PET-OMat-S (machine-learned potential) run on Mn₃Pt (space group R3̄m) finished: unit cell volume (hexagonal axes, 12 atoms) = 157.0 Å³, volume per atom = 13.08 Å³
r²SCAN run on CuZn₄ (space group P3̄m1) finished: cell volume = 67.05 Å³, number of formula units Z = 1
HISS run on LiGaSSe (space group I2₁2₁2₁) finished: unit cell volume = 340.6 Å³, number of formula units Z = 4, volume per atom = 21.29 Å³
GGA-PBEsol run on ZrHfO₄ (space group Pmmm) finished: cell volume V = 150.4 Å³, number of atoms in the cell = 12, volume per atom = 12.53 Å³
SevenNet-l3i5 (machine-learned potential) run on Na2HOCl (space group P21/m) finished: unit cell volume = 159.7 Å³, number of formula units Z = 2
r²SCAN+D4 run on MgBiO3 (space group R-3) finished: unit cell volume (hexagonal axes) = 401.0 Å³, number of formula units Z = 6, volume per atom = 13.37 Å³
PET-OMat-S (machine-learned potential) run on Hg₂Pt₂Ga (space group C2/c) finished: conventional cell volume (20 atoms) = 396.5 Å³
r²SCAN+rVV10 run on Ni2GeO6 (space group C2/m) finished: cell volume V (18 atoms) = 180.7 Å³
vdW-DF3-opt2 run on Cr (chromium) (space group Pm3̄n) finished: volume of the unit cell (8 atoms) = 91.55 Å³
r²SCAN run on ZnNi₂In₂Rh₂SnO₁₂ (space group R3) finished: unit cell volume (hexagonal axes, 60 atoms) = 658.8 Å³
GGA-PBEsol run on CsTlTcFCl₅ (space group P4mm) finished: cell volume V (Z = 2) = 465.6 Å³
MACE-MPA-0 (machine-learned potential) run on ErCoAuB₂ (space group I4̄m2) finished: volume of the unit cell (10 atoms) = 125.6 Å³
GGA-PBEsol run on ScAuZr₂O₆ (space group I4̄2m) finished: unit cell volume (20 atoms) = 248.6 Å³, volume per atom = 12.43 Å³
GGA-PBEsol run on Bi (bismuth) (space group P6₃/mmc) finished: conventional cell volume (2 atoms) = 60.05 Å³
r²SCAN run on Sc4Ru2NiGa (space group R-3m) finished: volume of the conventional unit cell (hexagonal axes) = 401.3 Å³, number of atoms in the cell = 24
vdW-DF2 run on Zr₂PtCo₃Si₄ (space group P4̄m2) finished: unit cell volume (10 atoms) = 150.4 Å³
r²SCAN run on BaAu₃In₃ (space group Pmmn) finished: conventional cell volume = 339.6 Å³, number of formula units Z = 2
r²SCAN+rVV10 run on PS₅Cl (space group P1) finished: cell volume = 183.4 Å³, number of atoms in the cell = 7, volume per atom = 26.20 Å³
GGA-PBE run on CuAlO₂ (copper aluminum oxide) (space group R3m) finished: unit-cell volume (hexagonal axes, Z = 3) = 137.9 Å³
GGA-PBEsol run on TiHfCAs (space group P6̄m2) finished: unit cell volume = 113.5 Å³, number of formula units Z = 2
GGA-PBEsol run on RaIrPtSe₆ (space group P312) finished: cell volume V (9 atoms) = 259.5 Å³
rVV10+SOC run on MgTlSbCl₆ (space group P312) (remark: doubtful: it relaxed to a cell whose proportions differ from the given one's by over 8%) finished: volume of the unit cell (9 atoms) = 267.6 Å³, volume per atom = 29.74 Å³
GGA-PBEsol run on VNbO₄ (space group Pc) finished: volume of the unit cell (12 atoms) = 129.9 Å³, volume per atom = 10.82 Å³
AM05 run on Nb3Mn (space group Cmmm) finished: volume of the unit cell (8 atoms) = 127.3 Å³
r²SCAN run on Ti₄InN (space group P6₃/mmc) finished: unit-cell volume (Z = 2) = 189.2 Å³
r²SCAN+rVV10 run on Rb₃Pm₂ScTe₆ (space group C2/m) finished: unit cell volume = 883.7 Å³, number of atoms in the cell = 24
LDA run on ZrTiF₄ (space group Pm) finished: unit-cell volume = 70.83 Å³, number of atoms in the cell = 6
PET-OMat-S (machine-learned potential) run on LaGe (space group Pnma) finished: cell volume V = 216.6 Å³, number of formula units Z = 4
r²SCAN run on BaZr(BO₃)₂ (barium zirconium borate) (space group R3̄c) finished: unit cell volume (hexagonal axes, 60 atoms) = 789.0 Å³
r²SCAN+rVV10 run on Mg₂Ga₂Te₅ (space group P3̄m1) finished: unit cell volume (Z = 1) = 266.9 Å³
vdW-DF2 run on SrSn2Se4 (space group Fdd2) finished: unit-cell volume (224 atoms) = 7605 Å³
PET-OMat-S (machine-learned potential) run on TaN (tantalum nitride) (space group P6₃/mmc) finished: volume of the conventional unit cell (4 atoms) = 43.67 Å³